formula, symmetry, method, formation enthalpy [eV atom⁻¹]
trigonal HfAgTlCl6, "P-31c, trigonal", r2SCAN+rVV10, -1.63